Simulation summary

When LaYMg$_2$Cd$_4$ (P4/mmm, tetragonal) is calculated with SevenNet-0 (machine-learned potential), the elastic Debye temperature is 164.8 K. When RbAlBr5Cl (P1) is calculated with vdW-DF3-opt1, the formation energy is -1.4 eV/atom. When TaRhRu$_2$ (I$\bar{4}$m2, tetragonal) (on the lattice of TaRhCu2) is calculated with GGA-PBEsol, the density of states within about 0.2 eV of the Fermi level is 0.805 states/eV per atom, the mean Fermi velocity is 4.681 10⁵ m/s, the Drude plasma energy (mean over directions) is 6.339 eV, the Drude plasma energy (in the basal plane) is 6.332 eV, the Drude plasma energy (along c) is 6.355 eV and the resistivity times mean free path, ρλ (mean over directions) is 6.478 10⁻¹⁶ Ω m². We ran PET-OMat-S (machine-learned potential) on CuCNTe (P63mc) and found that its volume is 24 Å³/atom.